First-principles data

r2SCAN gives Ac1 Ag2 F6 in C2/m an average Bader volume of Ag of 16.3 Å³, an average Bader volume of Ac of 21.0 Å³ and an average Bader volume of F of 14.0 Å³. r2SCAN gives Mn1 Ru2 in Cmcm an average Bader volume of Mn of 10.7 Å³ and an average Bader volume of Ru of 14.8 Å³. r2SCAN+U predicts that Al1 Ba2 Cu1 F9 in P2_1 has an average Bader volume of Ba of 23.1 Å³, an average Bader volume of Cu of 9.0 Å³, an average Bader volume of Al of 3.0 Å³ and an average Bader volume of F of 13.7 Å³. r2SCAN predicts that Na4 O5 Te1 in P-1 has an average Bader volume of Na of 8.1 Å³, an average Bader volume of Te of 9.0 Å³ and an average Bader volume of O of 16.0 Å³. r2SCAN+rVV10 gives C16H36Cu2F12N6O4P2 in P-1 an average Bader volume of N of 9.9 Å³, an average Bader volume of H of 6.0 Å³, an average Bader volume of Cu of 10.7 Å³, an average Bader volume of C of 7.6 Å³, an average Bader volume of P of 2.1 Å³ and an average Bader volume of O of 16.3 Å³. r2SCAN predicts that Eu1 In2 Rh1 in Cmcm has an average Bader volume of Eu of 20.5 Å³, an average Bader volume of Rh of 23.3 Å³ and an average Bader volume of In of 23.9 Å³. r2SCAN predicts that Nb3 Ti7 in Immm has an average Bader volume of Ti of 13.8 Å³ and an average Bader volume of Nb of 26.0 Å³. r2SCAN predicts that Au3 Ba4 Ge1 in Pmm2 has an average Bader volume of Ba of 30.8 Å³, an average Bader volume of Au of 37.0 Å³ and an average Bader volume of Ge of 35.2 Å³. r2SCAN+rVV10 gives Ba3SiO in Pm-3m an average Bader volume of Ba of 28.4 Å³, an average Bader volume of Si of 51.5 Å³ and an average Bader volume of O of 15.1 Å³. r2SCAN+rVV10 predicts that Br3 Cs1 Hg1 Pb1 in C2/m has an average Bader volume of Cs of 37.4 Å³, an average Bader volume of Pb of 25.2 Å³, an average Bader volume of Hg of 37.8 Å³ and an average Bader volume of Br of 37.7 Å³. r2SCAN predicts that Hf4Ta2C3As3 in C2/c has an average Bader volume of Hf of 12.3 Å³, an average Bader volume of Ta of 13.2 Å³, an average Bader volume of C of 13.7 Å³ and an average Bader volume of As of 21.8 Å³. r2SCAN gives Co5 Ga1 Mn6 in Cmmm an average Bader volume of Mn of 11.2 Å³, an average Bader volume of Co of 13.0 Å³ and an average Bader volume of Ga of 15.0 Å³. r2SCAN predicts that Mn2 Mo1 Pt9 in P4/mmm has an average Bader volume of Mo of 12.1 Å³, an average Bader volume of Mn of 9.7 Å³ and an average Bader volume of Pt of 16.6 Å³. r2SCAN gives HfTcPtAl in F-43m an average Bader volume of Hf of 11.9 Å³, an average Bader volume of Tc of 20.2 Å³, an average Bader volume of Pt of 24.2 Å³ and an average Bader volume of Al of 6.7 Å³. r2SCAN predicts that Cl1 P5 Pu6 in C2/m has an average Bader volume of Pu of 21.2 Å³, an average Bader volume of P of 26.7 Å³ and an average Bader volume of Cl of 22.8 Å³. r2SCAN predicts that Ba2Ag7In in P-4m2 has an average Bader volume of Ba of 28.2 Å³, an average Bader volume of Ag of 24.6 Å³ and an average Bader volume of In of 25.8 Å³. r2SCAN gives Ag4 Sb2 Sr1 in R-3m an average Bader volume of Sr of 20.3 Å³, an average Bader volume of Ag of 20.0 Å³ and an average Bader volume of Sb of 32.2 Å³. r2SCAN gives Ca1 Mo1 O6 Sr2 in Pmmn an average Bader volume of Sr of 17.8 Å³, an average Bader volume of Ca of 10.6 Å³, an average Bader volume of Mo of 8.2 Å³ and an average Bader volume of O of 14.6 Å³. r2SCAN predicts that Rh3 V1 in P6_3/mmc has an average Bader volume of V of 9.1 Å³ and an average Bader volume of Rh of 14.9 Å³. r2SCAN gives Al1 Ga4 In1 in C2/m an average Bader volume of In of 24.1 Å³, an average Bader volume of Ga of 21.3 Å³ and an average Bader volume of Al of 14.7 Å³. r2SCAN gives Cu4 Fe1 Zn5 in P4/mmm an average Bader volume of Fe of 12.7 Å³, an average Bader volume of Cu of 12.5 Å³ and an average Bader volume of Zn of 12.4 Å³. r2SCAN+rVV10 predicts that C8H10Cd2N4O10S in P-1 has an average Bader volume of Cd of 14.9 Å³, an average Bader volume of C of 8.4 Å³, an average Bader volume of O of 16.9 Å³, an average Bader volume of N of 14.0 Å³, an average Bader volume of H of 3.7 Å³ and an average Bader volume of S of 3.5 Å³. r2SCAN predicts that Hf3ZnN in C2/m has an average Bader volume of Hf of 16.7 Å³, an average Bader volume of Zn of 20.5 Å³ and an average Bader volume of N of 11.6 Å³. r2SCAN predicts that Al1 V1 in Cmmm has an average Bader volume of V of 13.7 Å³ and an average Bader volume of Al of 15.4 Å³. r2SCAN+U gives Mn1 O8 Se2 Zn1 in I-4m2 an average Bader volume of Zn of 8.9 Å³, an average Bader volume of Mn of 9.4 Å³, an average Bader volume of Se of 8.0 Å³ and an average Bader volume of O of 13.5 Å³. r2SCAN predicts that BaPt4Sn2 in I4/mcm has an average Bader volume of Ba of 25.1 Å³, an average Bader volume of Pt of 21.4 Å³ and an average Bader volume of Sn of 18.6 Å³. r2SCAN+rVV10 gives B1 Br1 Cd1 F4 in C2/m an average Bader volume of Cd of 16.6 Å³, an average Bader volume of B of 1.0 Å³, an average Bader volume of Br of 35.7 Å³ and an average Bader volume of F of 14.7 Å³. r2SCAN gives K1 Li1 S3 U1 in Cmcm an average Bader volume of K of 22.2 Å³, an average Bader volume of Li of 3.3 Å³, an average Bader volume of U of 19.9 Å³ and an average Bader volume of S of 34.4 Å³. r2SCAN+rVV10 predicts that Br6 In1 Rb1 Th1 in P-31c has an average Bader volume of Rb of 29.6 Å³, an average Bader volume of In of 32.3 Å³, an average Bader volume of Th of 21.4 Å³ and an average Bader volume of Br of 43.9 Å³. r2SCAN gives Co3 Ga2 Mg1 in P4/mmm an average Bader volume of Mg of 5.2 Å³, an average Bader volume of Co of 15.1 Å³ and an average Bader volume of Ga of 12.2 Å³. r2SCAN+rVV10 gives BaSn2S3 in P21/m an average Bader volume of Ba of 26.1 Å³, an average Bader volume of Sn of 23.9 Å³ and an average Bader volume of S of 29.2 Å³. r2SCAN gives Al3 Au1 Sr2 in Fmmm an average Bader volume of Sr of 20.3 Å³, an average Bader volume of Au of 39.9 Å³ and an average Bader volume of Al of 26.6 Å³.